DFT results

Task: estimate the linear response in r2SCAN result for NiHg [No. 221].
Answer: EPC constant λ calculated with r2SCAN 0.23

Task: estimate the linear response in r2SCAN result for Y2AlSi3 [No. 191].
Answer: EPC constant λ calculated with r2SCAN 0.69